- Sc2Co in I4/mcm: revPBE cell volume 229.0 Å³, number of atoms in the cell 12
- B2 Mn3 Y1 in P6/mmm, #191: r²SCAN volume of the conventional unit cell 73.74 Å³, number of atoms in the cell 6, volume per atom 12.29 Å³
- Ni2 Pd1 Pt1 Si4 in Pm, #6: LDA unit-cell volume (8 atoms) 104.2 Å³
- Al1 Pt3 Y2 in R-3m, #166: r²SCAN cell volume (hexagonal axes) 332.6 Å³, number of formula units Z 3
- Ba1 Hf1 S2 Se1 in Pnma, #62: r2SCAN+rVV10 conventional cell volume 506.4 Å³, number of atoms in the cell 20, volume per atom 25.32 Å³
- TmPt2 in Fd-3m: LAK volume of the conventional unit cell (Z = 8) 451.2 Å³
- C1 Co4 Fe4 N1 in P4/mmm, #123: GGA-PBEsol cell volume 99.53 Å³, number of atoms in the cell 10, volume per atom 9.953 Å³
- Ag4 Ca1 Mg2 in I4/mmm, #139: GGA-PBEsol conventional cell volume (14 atoms) 276.4 Å³
- Cu2Sn in P63/mmc: PET-OMAD-S (machine-learned potential) unit cell volume 92.42 Å³, number of atoms in the cell 6
- β-MoB in Cmcm: GGA-PBEsol unit cell volume (8 atoms) 81.26 Å³
- Li1 Mn1 Na1 Se3 in P21/m, #11: r²SCAN cell volume 249.4 Å³, number of atoms in the cell 12
- Mn4 Os1 V5 in P4/mmm, #123: r²SCAN unit cell volume 133.2 Å³, number of atoms in the cell 10
- Nb1 Rh1 in Pmma, #51: r²SCAN unit cell volume 62.89 Å³, number of atoms in the cell 4, volume per atom 15.72 Å³
- Cu3 S2 Se2 V1 in Cmm2, #35: r²SCAN volume of the conventional unit cell (16 atoms) 329.1 Å³, volume per atom 20.57 Å³
- Co1 Cs1 Cu4 F18 Mg1 in Pmmm, #47: r2SCAN+U unit cell volume 346.8 Å³, number of atoms in the cell 25, volume per atom 13.87 Å³
- B2 Hf1 O6 Pb1 in R-3, #148: MACE-MPA-0 (machine-learned potential) unit cell volume (hexagonal axes) 378.8 Å³, number of atoms in the cell 30
- CaAg2Ga in R-3m: GGA-PBEsol conventional cell volume (hexagonal axes, Z = 3) 251.5 Å³
- BiScO3 in R3c: MACE-MPA-0 (machine-learned potential) unit cell volume (hexagonal axes, 30 atoms) 427.5 Å³
- As3 Ga2 In2 Sb1 in P3m1, #156: r2SCAN50 unit cell volume (8 atoms) 208.6 Å³, volume per atom 26.08 Å³
- Ce4 Rh12 Si1 in Im-3m, #229: r²SCAN unit cell volume (Z = 2) 560.3 Å³
- Mg3 O1 Sn1 in Pm-3m, #221: SevenNet-l3i5 (machine-learned potential) unit-cell volume (Z = 1) 80.71 Å³
- Au5CuSn6 in P-3m1: SevenNet-l3i5 (machine-learned potential) volume of the conventional unit cell 277.1 Å³, number of atoms in the cell 12
- Al2 As4 B1 Ga1 in Imm2, #44: GGA-PBEsol unit cell volume (16 atoms) 325.8 Å³
- Sc2 Se1 Te1 in R3m, #160: r²SCAN unit-cell volume (hexagonal axes) 273.2 Å³, number of formula units Z 3, volume per atom 22.77 Å³
- Nb2C3 in R-3m: r²SCAN unit-cell volume (hexagonal axes, 15 atoms) 170.9 Å³
- Mn4GaAlB4 in C2/m: GGA-PBE unit cell volume 184.5 Å³, number of atoms in the cell 20
- Cd1 Mg1 S1 Se1 in P3m1, #156: MACE-MPA-0 (machine-learned potential) volume of the conventional unit cell 213.7 Å³, number of formula units Z 2
- Hf1 Li8 O6 in R-3, #148: PET-OMAD-S+D3(BJ) (machine-learned potential) volume of the conventional unit cell (hexagonal axes, Z = 3) 377.3 Å³
- celestine (SrSO4): r2SCAN0 unit-cell volume 303.8 Å³, number of atoms in the cell 24
- Al1 N2 Sc1 in P-4m2, #115: LDA cell volume 47.84 Å³, number of formula units Z 1
- In1 Mn1 Si1 in I4/mmm, #139: r²SCAN unit cell volume (12 atoms) 199.8 Å³
- Cs2 O8 S2 Sn1 in R-3m, #166: MACE-MPA-0 (machine-learned potential) volume of the unit cell (hexagonal axes, Z = 3) 681.9 Å³, volume per atom 17.49 Å³